Computed values

Task: estimate the r2SCAN+U result for tetragonal potassium manganese trifluoride in I4/mcm, no. 140 (element: K).
Answer: energy above rivals once emptied of K -113 meV per atom